First-principles data

formula & space group & method & remark & result \\
\hline
Ta$_{3}$SBr$_{7}$ & Cm & r2SCAN with spin–orbit coupling & The undoped crystal's own electrons and holes change the coefficient by 10 μV/K or more up to 10¹⁸ per cm³ at 600 K and up to 10¹⁹ at 900 K, and the second set's often at heavier doping and lower temperature too. Those values, of which some even have their sign reversed, hang on the gap, and on giving electrons and holes the same relaxation time. r2SCAN usually makes a gap too narrow. HSE06 gives these bands a gap of 1.58 eV; The holes are so heavy that they may hop rather than move in bands, which the calculation assumes & undoped electrical conductivity over relaxation time along the best-conducting direction at 600 K 0.0011 ×10¹⁸ per Ω m s; undoped electrical conductivity over relaxation time along the best-conducting direction at 900 K 0.034 ×10¹⁸ per Ω m s; undoped σ/τ along the second-best conducting axis at 600 K 0.00058 ×10¹⁸ per Ω m s; undoped σ/τ along the second-best conducting axis at 900 K 0.019 ×10¹⁸ per Ω m s; intrinsic conductivity per relaxation time σ/τ at 600 K along the least conductive axis 0.00035 ×10¹⁸ per Ω m s; intrinsic conductivity per relaxation time σ/τ at 900 K along the least conductive axis 0.011 ×10¹⁸ per Ω m s \\
Cu$_{2}$MgSiSe$_{2}$S$_{2}$ & C2 & r2SCAN with spin–orbit coupling & - & undoped electrical conductivity over relaxation time along the best-conducting direction at 900 K 0.00026 ×10¹⁸ per Ω m s; undoped σ/τ along the second-best conducting axis at 900 K 0.00025 ×10¹⁸ per Ω m s; intrinsic conductivity per relaxation time σ/τ at 900 K along the least conductive axis 0.00022 ×10¹⁸ per Ω m s \\
Ba$_{2}$HfSe$_{4}$ & I4/mmm & r2SCAN with spin–orbit coupling & The undoped crystal's own electrons and holes change the coefficient by 10 μV/K or more up to 10¹⁸ per cm³ at 600 K and up to 10¹⁹ at 900 K, and the second set's often at heavier doping and lower temperature too. Those values, of which some even have their sign reversed, hang on the gap, and on giving electrons and holes the same relaxation time. r2SCAN usually makes a gap too narrow. HSE06 gives these bands a gap of 1.12 eV & undoped conductivity σ along lattice vector a divided by scattering time τ at 600 K 0.0090 ×10¹⁸ per Ω m s; undoped conductivity σ along lattice vector a divided by scattering time τ at 900 K 0.21 ×10¹⁸ per Ω m s; relaxation-time-normalized electrical conductivity of the undoped crystal parallel to the c axis at 600 K 0.0019 ×10¹⁸ per Ω m s; relaxation-time-normalized electrical conductivity of the undoped crystal parallel to the c axis at 900 K 0.032 ×10¹⁸ per Ω m s \\
Ba$_{4}$Sn$_{2}$O & P2$_{1}$/m & r2SCAN with spin–orbit coupling & The undoped crystal's own electrons and holes change the coefficient by 10 μV/K or more up to 10²⁰ per cm³ at 300 K, up to 10²⁰ at 600 K and up to 10²⁰ at 900 K, and the second set's often at heavier doping and lower temperature too. Those values, of which some even have their sign reversed, hang on the overlap, and on giving electrons and holes the same relaxation time. r2SCAN can close a real gap. HSE06 gives these bands no gap & intrinsic conductivity per relaxation time σ/τ at 300 K along the least conductive axis 3.0 ×10¹⁸ per Ω m s; intrinsic conductivity per relaxation time σ/τ at 600 K along the least conductive axis 4.0 ×10¹⁸ per Ω m s; intrinsic conductivity per relaxation time σ/τ at 900 K along the least conductive axis 4.5 ×10¹⁸ per Ω m s \\
CaBi$_{2}$ & Cmcm & r2SCAN with spin–orbit coupling & The undoped crystal's own electrons and holes change the coefficient by 10 μV/K or more up to 10²¹ per cm³ at 300 K, up to 10²¹ at 600 K and up to 10²¹ at 900 K, and the second set's often at heavier doping and lower temperature too. Those values, of which some even have their sign reversed, hang on the overlap, and on giving electrons and holes the same relaxation time. r2SCAN can close a real gap & undoped conductivity σ along lattice vector a divided by scattering time τ at 300 K 330 ×10¹⁸ per Ω m s; undoped conductivity σ along lattice vector a divided by scattering time τ at 600 K 320 ×10¹⁸ per Ω m s; undoped conductivity σ along lattice vector a divided by scattering time τ at 900 K 320 ×10¹⁸ per Ω m s; intrinsic σ/τ along b at 300 K 54 ×10¹⁸ per Ω m s; intrinsic σ/τ along b at 600 K 50 ×10¹⁸ per Ω m s; intrinsic σ/τ along b at 900 K 48 ×10¹⁸ per Ω m s \\
SrRh$_{2}$(SeO$_{3}$)$_{4}$ & P2/m & r2SCAN with spin–orbit coupling & - & undoped electrical conductivity over relaxation time along the best-conducting direction at 900 K 0.00077 ×10¹⁸ per Ω m s; undoped σ/τ along the second-best conducting axis at 900 K 9.9e-05 ×10¹⁸ per Ω m s; intrinsic conductivity per relaxation time σ/τ at 900 K along the least conductive axis 6.4e-05 ×10¹⁸ per Ω m s \\
AgBi$_{2}$CuO$_{2}$Se$_{2}$ & P-4m2 & HSE06 with spin–orbit coupling & - & undoped conductivity σ along lattice vector a divided by scattering time τ at 600 K 0.0030 ×10¹⁸ per Ω m s; undoped conductivity σ along lattice vector a divided by scattering time τ at 900 K 0.089 ×10¹⁸ per Ω m s; relaxation-time-normalized electrical conductivity of the undoped crystal parallel to the c axis at 600 K 0.00099 ×10¹⁸ per Ω m s; relaxation-time-normalized electrical conductivity of the undoped crystal parallel to the c axis at 900 K 0.022 ×10¹⁸ per Ω m s \\
Mg$_{2}$Si$_{2}$As$_{3}$P & C2 & HSE06 with spin–orbit coupling & - & undoped electrical conductivity over relaxation time along the best-conducting direction at 900 K 5.5e-05 ×10¹⁸ per Ω m s; undoped σ/τ along the second-best conducting axis at 900 K 5.4e-05 ×10¹⁸ per Ω m s; intrinsic conductivity per relaxation time σ/τ at 900 K along the least conductive axis 5.4e-05 ×10¹⁸ per Ω m s \\
NaLi$_{5}$Sn$_{4}$ & R3m & HSE06 with spin–orbit coupling & - & electrical conductivity per relaxation time σ/τ of the undoped material at 300 K 170 ×10¹⁸ per Ω m s; electrical conductivity per relaxation time σ/τ of the undoped material at 600 K 170 ×10¹⁸ per Ω m s; electrical conductivity per relaxation time σ/τ of the undoped material at 900 K 170 ×10¹⁸ per Ω m s \\
InAlSe2 & I4/mcm & r2SCAN with spin–orbit coupling & The undoped crystal's own electrons and holes change the coefficient by 10 μV/K or more up to 10²¹ per cm³ at 300 K, up to 10²¹ at 600 K and up to 10²¹ at 900 K, and the second set's often at heavier doping and lower temperature too. Those values, of which some even have their sign reversed, hang on the overlap, and on giving electrons and holes the same relaxation time. r2SCAN can close a real gap. HSE06 gives these bands no gap & electrical conductivity per relaxation time σ/τ of the undoped material at 300 K 47 ×10¹⁸ per Ω m s; electrical conductivity per relaxation time σ/τ of the undoped material at 600 K 49 ×10¹⁸ per Ω m s; electrical conductivity per relaxation time σ/τ of the undoped material at 900 K 53 ×10¹⁸ per Ω m s \\
AgPSe$_{3}$ & C2/m & r2SCAN with spin–orbit coupling & The undoped crystal's own electrons and holes change the coefficient by 10 μV/K or more up to 10¹⁹ per cm³ at 900 K, and the second set's often at heavier doping and lower temperature too. Those values hang on the gap, and on giving electrons and holes the same relaxation time. r2SCAN usually makes a gap too narrow. HSE06 gives these bands a gap of 1.53 eV & undoped electrical conductivity over relaxation time along the best-conducting direction at 600 K 0.0016 ×10¹⁸ per Ω m s; undoped electrical conductivity over relaxation time along the best-conducting direction at 900 K 0.072 ×10¹⁸ per Ω m s; undoped σ/τ along the second-best conducting axis at 600 K 0.00081 ×10¹⁸ per Ω m s; undoped σ/τ along the second-best conducting axis at 900 K 0.033 ×10¹⁸ per Ω m s; intrinsic conductivity per relaxation time σ/τ at 600 K along the least conductive axis 0.00074 ×10¹⁸ per Ω m s; intrinsic conductivity per relaxation time σ/τ at 900 K along the least conductive axis 0.032 ×10¹⁸ per Ω m s \\
Ca$_{6}$Ge$_{2}$NF & Fm-3m & r2SCAN with spin–orbit coupling & The undoped crystal's own electrons and holes change the coefficient by 10 μV/K or more up to 10¹⁸ per cm³ at 600 K and up to 10¹⁹ at 900 K, and the second set's often at heavier doping and lower temperature too. Those values hang on the gap, and on giving electrons and holes the same relaxation time. r2SCAN usually makes a gap too narrow. HSE06 gives these bands a gap of 0.66 eV & electrical conductivity per relaxation time σ/τ of the undoped material at 300 K 0.00078 ×10¹⁸ per Ω m s; electrical conductivity per relaxation time σ/τ of the undoped material at 600 K 0.10 ×10¹⁸ per Ω m s; electrical conductivity per relaxation time σ/τ of the undoped material at 900 K 0.67 ×10¹⁸ per Ω m s \\
WO$_{3}$ & P-42$_{1}$m & r2SCAN with spin–orbit coupling & - & electrical conductivity per relaxation time σ/τ of the undoped material at 900 K 0.0013 ×10¹⁸ per Ω m s \\
NdZnSbO & P4/nmm & r2SCAN with spin–orbit coupling & The undoped crystal's own electrons and holes change the coefficient by 10 μV/K or more up to 10¹⁸ per cm³ at 300 K, up to 10¹⁹ at 600 K and up to 10²⁰ at 900 K, and the second set's often at heavier doping and lower temperature too. Those values, of which some even have their sign reversed, hang on the gap, and on giving electrons and holes the same relaxation time. r2SCAN usually makes a gap too narrow. In the DFT code and without spin-orbit coupling, HSE06 gives these bands a gap of 0.83 eV & electrical conductivity per relaxation time σ/τ of the undoped material at 300 K 0.016 ×10¹⁸ per Ω m s; electrical conductivity per relaxation time σ/τ of the undoped material at 600 K 0.45 ×10¹⁸ per Ω m s; electrical conductivity per relaxation time σ/τ of the undoped material at 900 K 1.8 ×10¹⁸ per Ω m s \\
NaZn$_{4}$As$_{3}$ & R-3m & HSE06 with spin–orbit coupling & - & undoped conductivity σ along lattice vector a divided by scattering time τ at 600 K 0.017 ×10¹⁸ per Ω m s; undoped conductivity σ along lattice vector a divided by scattering time τ at 900 K 0.28 ×10¹⁸ per Ω m s; relaxation-time-normalized electrical conductivity of the undoped crystal parallel to the c axis at 600 K 0.0057 ×10¹⁸ per Ω m s; relaxation-time-normalized electrical conductivity of the undoped crystal parallel to the c axis at 900 K 0.083 ×10¹⁸ per Ω m s \\
SmCuP$_{2}$ & I4/mmm & r2SCAN with spin–orbit coupling & The undoped crystal's own electrons and holes change the coefficient by 10 μV/K or more up to 10²¹ per cm³ at 300 K, up to 10²¹ at 600 K and up to 10²¹ at 900 K, and the second set's often at heavier doping and lower temperature too. Those values, of which some even have their sign reversed, hang on the overlap, and on giving electrons and holes the same relaxation time. r2SCAN can close a real gap. In the DFT code and without spin-orbit coupling, HSE06 gives these bands no gap & undoped conductivity σ along lattice vector a divided by scattering time τ at 300 K 760 ×10¹⁸ per Ω m s; undoped conductivity σ along lattice vector a divided by scattering time τ at 600 K 740 ×10¹⁸ per Ω m s; undoped conductivity σ along lattice vector a divided by scattering time τ at 900 K 720 ×10¹⁸ per Ω m s; relaxation-time-normalized electrical conductivity of the undoped crystal parallel to the c axis at 300 K 34 ×10¹⁸ per Ω m s; relaxation-time-normalized electrical conductivity of the undoped crystal parallel to the c axis at 600 K 35 ×10¹⁸ per Ω m s; relaxation-time-normalized electrical conductivity of the undoped crystal parallel to the c axis at 900 K 35 ×10¹⁸ per Ω m s \\